DFT results

crystal; symmetry; functional; 450 nm reflectance [%]; 550 nm reflectance [%]; 633 nm reflectance [%]; 650 nm reflectance [%]
In2MoNi9; No. 123; r2SCAN; 62; 64; 63; 64
AlCu4Ga3Y2; No. 115; r2SCAN; 42; 43; 67; 70
Ag2Cu; No. 139; r2SCAN; 70; 82; 91; 91
NbS3SeTa9; No. 99; r2SCAN+rVV10; 44; 53; 55; 55
CuCoTe4; C2/m; r2SCAN; 57; 61; 61; 61
BaInMg; No. 12; r2SCAN; 55; 54; 54; 54
Zr3RuCu; Cmcm; r2SCAN; 53; 56; 59; 59
AsAuSe; No. 8; r2SCAN+rVV10; 48; 48; 49; 49